DFT results

double perovskite Sr2InTaO6 by r²SCAN -> bulk modulus 162 GPa
MgRh2Zn2 [P4/mbm] by r²SCAN -> bulk modulus 146 GPa
AcPt2In4 [Pnma] by PBEsol -> bulk modulus 97 GPa
CaAgCrF6 [P-31c] by r2SCAN+U -> bulk modulus 48 GPa
AgMn2InS4 [I-42m] by r²SCAN -> bulk modulus 60 GPa
NaRhSe2 [R-3m] by PET-OMat-S (machine-learned potential) -> bulk modulus 53 GPa
Mg2CrN3 [Cmc2_1] by r²SCAN -> bulk modulus 101 GPa
HgGeSe [P3m1] by r2SCAN+rVV10 -> bulk modulus 23 GPa